{"compound": "Li3Y3VS8", "space_group": "No. 166", "method": "DFT-r2SCAN", "ΔE_hull [meV per atom]": 59, "cohesive energy per atom [eV/atom]": 4.88, "density [g/cm^3]": 3.18}
{"compound": "Sr4Ca3Au2", "space_group": "No. 12", "method": "DFT-r2SCAN", "ΔE_hull [meV per atom]": 27, "cohesive energy per atom [eV/atom]": 2.65, "density [g/cm^3]": 4.00, "DFT+SOC formation energy [eV/atom]": -0.405}
{"compound": "Cu4HfS4", "space_group": "No. 121", "method": "DFT-r2SCAN", "ΔE_hull [meV per atom]": 57, "cohesive energy per atom [eV/atom]": 4.45, "density [g/cm^3]": 5.69, "DFT+SOC formation energy [eV/atom]": -0.699}
{"compound": "K2Al2Si3O10", "space_group": "Fdd2", "method": "DFT-r2SCAN", "ΔE_hull [meV per atom]": 23, "cohesive energy per atom [eV/atom]": 6.03, "density [g/cm^3]": 2.51}
{"compound": "C14H8S4", "space_group": "No. 13", "method": "r2SCAN+rVV10", "ΔE_hull [meV per atom]": 211, "cohesive energy per atom [eV/atom]": 5.23, "density [g/cm^3]": 1.62}
{"compound": "K2NiRh2Se6", "space_group": "No. 12", "method": "DFT-r2SCAN", "ΔE_hull [meV per atom]": 15, "cohesive energy per atom [eV/atom]": 3.68, "density [g/cm^3]": 5.10}
{"compound": "K2NaPuF6", "space_group": "No. 14", "method": "DFT-r2SCAN", "ΔE_hull [meV per atom]": 48, "cohesive energy per atom [eV/atom]": 4.54, "density [g/cm^3]": 4.42, "DFT+SOC formation energy [eV/atom]": -3.397}
{"compound": "CeP2Se6", "space_group": "No. 84", "method": "r2SCAN+rVV10", "ΔE_hull [meV per atom]": 0.0, "cohesive energy per atom [eV/atom]": 3.78, "density [g/cm^3]": 4.42}
{"compound": "Sr3MgRu2O9", "space_group": "No. 14", "method": "DFT-r2SCAN", "ΔE_hull [meV per atom]": 0.0, "cohesive energy per atom [eV/atom]": 5.36, "density [g/cm^3]": 5.76}
{"compound": "ScInO3", "space_group": "No. 62", "method": "DFT-r2SCAN", "ΔE_hull [meV per atom]": 141, "cohesive energy per atom [eV/atom]": 5.70, "density [g/cm^3]": 5.78}
{"compound": "C6H4PbS2", "space_group": "P21/c", "method": "r2SCAN+rVV10", "ΔE_hull [meV per atom]": 177, "cohesive energy per atom [eV/atom]": 5.01, "density [g/cm^3]": 3.45, "DFT+SOC formation energy [eV/atom]": -0.008}
{"compound": "CuSeCl", "space_group": "No. 64", "method": "r2SCAN+rVV10", "ΔE_hull [meV per atom]": 75, "cohesive energy per atom [eV/atom]": 3.12, "density [g/cm^3]": 4.28}
{"compound": "CdAl2SeS3", "space_group": "No. 1", "method": "DFT-r2SCAN", "ΔE_hull [meV per atom]": 3, "cohesive energy per atom [eV/atom]": 3.92, "density [g/cm^3]": 3.44}
{"compound": "C16H36Cu2F12N6O4P2", "space_group": "No. 2", "method": "r2SCAN+rVV10", "ΔE_hull [meV per atom]": 154, "cohesive energy per atom [eV/atom]": 4.28, "density [g/cm^3]": 1.95}
{"compound": "LiSbSeS", "space_group": "No. 9", "method": "DFT-r2SCAN", "ΔE_hull [meV per atom]": 33, "cohesive energy per atom [eV/atom]": 3.13, "density [g/cm^3]": 4.26, "DFT+SOC formation energy [eV/atom]": -0.725}
{"compound": "KMoF4", "space_group": "No. 2", "method": "r2SCAN+U", "ΔE_hull [meV per atom]": 15, "density [g/cm^3]": 3.59}